{"formula": "Zn16SnSi16Sb31 (31-1)", "sg": "C2", "xc": "r²SCAN", "specific surface energy [J/m2]": 0.68}
{"formula": "LaFe4Al8", "sg": "I4/mmm", "xc": "PBEsol", "ρ(300 K) [micro-ohm cm]": 56.0}
{"formula": "ordered Hf0.8Zr0.2Se1.2Te0.8", "sg": "P3m1", "case": "Va_Te⁰ (site 3 of 4), 45-atom cell", "xc": "rVV10", "density of states N(E) averaged over approximately EF ± 0.4 eV [states/eV per atom]": 0.333}
{"formula": "MgCd2S3", "sg": "Imm2", "case": "interstitial H", "xc": "r²SCAN with HSE06 band edges", "(1+/1-) CTL above the VBM [eV]": 2.19, "(1+/1-) CTL below the CBM [eV]": 0.59}